Task: estimate the r²SCAN+D4 result for Zn3SCl4 (I-4m2).
Answer: volume of the conventional unit cell (Z = 2) 369.4 Å³ and volume per atom 23.09 Å³